optB86b-vdW gives tetragonal palladium sulfide a cell volume of 277.6 Å³ and a number of atoms in the cell of 16.

DFT-HSE06 predicts that BaMg2P2O8 (space group P-3) has a cell volume of 199.0 Å³ and a number of atoms in the cell of 13.

DFT-r2SCAN gives magnesium tantalum sulfide (MgTa<sub>2</sub>S<sub>4</sub>) (space group #58) a conventional cell volume of 250.3 Å³ and a number of formula units Z of 2.

DFT-HSE06 predicts that Cd<sub>4</sub>SSe<sub>2</sub>Te (space group #121) has a unit cell volume of 472.1 Å³, a number of formula units Z of 2 and a volume per atom of 29.50 Å³.